## GeIn₇IrO₈ (No. 216)
r²SCAN results
net spin moment: 0.0 μ_B/atom

## BiF₄Tl (No. 166)
r²SCAN results
net spin moment: 0.0 μ_B/atom

## PtRb (No. 194)
GGA-PBE results
net spin moment: 0.0 μ_B/atom

## arsenic(V) chloride (AsCl₅) (No. 166)
r2SCAN+D4 results
net spin moment: 0.0 μ_B/atom

## Co₂Ga₂S₃Se₂ (No. 164)
r²SCAN results
net spin moment: 0.0 μ_B/atom

## LiV4O4F (P21/m)
r2SCAN+U results
net spin moment: 0.0 μ_B/atom

## F₅LiTe (No. 85)
r2SCAN+D4 results
net spin moment: 0.0 μ_B/atom

## rhombohedral diarsenic tritelluride
r²SCAN results
net spin moment: 0.0 μ_B/atom